| crystal | space group | functional | calculated excess of the optical onset over the energy gap [eV] | direct-transition absorption onset at α = 10 × 10⁴ cm⁻¹ [eV] | direct absorption coefficient at 589 nm [per μm] | theoretical maximum power conversion efficiency of a 0.5 μm thick solar cell from direct absorption [%] |
|---|---|---|---|---|---|---|
| tetragonal CeNI | P4/nmm | r²SCAN+rVV10 shifted to the HSE06 gap | 0.02 | 2.50 | 0.00 | 17.4 |
| tetragonal Li2HgI4 | I-42m | r²SCAN shifted to the HSE06 gap+SOC | 0.02 | 3.25 | 0.00 | 7.7 |
| triclinic C34H20N2O8 | P-1 | r²SCAN+rVV10 shifted to the HSE06 gap | 0.06 | 2.48 | 0.00 | 15.6 |
| tetragonal Na4PoSe | P4/mmm | r²SCAN shifted to the HSE06 gap+SOC | 0.18 | 3.25 | 3.1 | 25.2 |